- K2BaTiO4 [Pnma]: HSE06+D3 calculated direct gap Eg^dir 4.17 eV, calculated Eg (with SOC) 3.78 eV, calculated density 3.97 g/cm3, signed distance to the hull of all other phases (positive above) 113 meV per atom
- BaMn2Sb2 [I4/mmm]: r2SCAN+rVV10 (remark: without LO-TO splitting) top zone-centre optical mode 209 cm⁻¹
- KSrPmBr6 [P-31c]: HSE06 (remark: 4f levels left out) calculated direct gap Eg^dir 5.55 eV
- K2OHBr(100) surface [#11], terminated by O over 2 K: r²SCAN outward displacement of the outermost O atoms relative to the slab centre -0.05 angstrom
- InNi2Ca2 [#65]: r²SCAN absorptive part of the interband relative permittivity at 0.5 eV 50, absorptive part of the interband relative permittivity at 0.75 eV 31, absorptive part of the interband relative permittivity at 1 eV 27, absorptive part of the interband relative permittivity at 1.25 eV 21, absorptive part of the interband relative permittivity at 1.5 eV 19, absorptive part of the interband relative permittivity at 2 eV 15
- molybdenum diselenide monolayer on a vanadium nitride (100) electrode: r2SCAN+rVV10 unrelaxed W_sep 0.650 J/m2, equilibrium interlayer distance deq 2.907 angstrom, contact work function 3.787 eV, change in E_vac after adding the 2D layer 0.392 eV
- CuRbCl2F [#140]: r2SCAN+U shortest Cu–F distance 1.94 angstrom, shortest Cu–Cl distance 2.25 angstrom, shortest Rb–Cl distance 3.30 angstrom
- InNi2Sr2 [#15]: r²SCAN first-neighbor distance r(Ni–Ni) 2.43 angstrom, shortest Ni–In distance 2.71 angstrom, shortest Sr–Ni distance 3.12 angstrom
- Co2Mn0.75Hf0.25Sn [#225], random alloy: r²SCAN average magnitude of the local Co spin moment (atomic spheres) 1.04 μ_B, average magnitude of the local Hf spin moment (atomic spheres) 0.20 μ_B, average magnitude of the local Mn spin moment (atomic spheres) 3.47 μ_B
- BiSnIn2Au2 [#160]: PET-OMat-S (machine-learned potential) Voigt–Reuss–Hill shear modulus 8.59 GPa, E_Hill 24.56 GPa, elastic stiffness c11 69.74 GPa, elastic stiffness c12 53.86 GPa, elastic stiffness c13 49.90 GPa, elastic stiffness c33 73.05 GPa
- I4/mmm In(101) on Fm-3m Cu(111): r2SCAN+rVV10 interfacial work of separation 2.07 J/m2, shortest interfacial contact distance 2.58 angstrom, Φ(In) − Φ(Cu) -0.940 eV
- CuPbCa2F8 [#2]: r²SCAN volume 14.2 Å3/atom
- Y3IrAl3Ge2 [P-62m]: r²SCAN enthalpy of formation -0.98 eV/atom
- SbSeS5 [#1], holes: r2SCAN + spin-orbit coupling thermoelectric power (TEP) at 600 K with doping of 1e+18 per cubic centimetre 733 μV/K, thermoelectric power (TEP) at 600 K with doping of 1e+19 per cubic centimetre 535 μV/K, thermoelectric power (TEP) at 600 K with doping of 1e+20 per cubic centimetre 336 μV/K, thermoelectric power (TEP) at 600 K with doping of 1e+21 per cubic centimetre 136 μV/K
- Sr3GeO5 [P4/ncc], holes: HSE06 + spin-orbit coupling thermoelectric power (TEP) at room temperature with doping of 1e+18 per cubic centimetre 802 μV/K, thermoelectric power (TEP) at room temperature with doping of 1e+19 per cubic centimetre 603 μV/K, thermoelectric power (TEP) at room temperature with doping of 1e+20 per cubic centimetre 405 μV/K, thermoelectric power (TEP) at room temperature with doping of 1e+21 per cubic centimetre 207 μV/K
- MgP2 [#98]: PET-OMAD-S (machine-learned potential) enthalpy of formation -0.39 eV/atom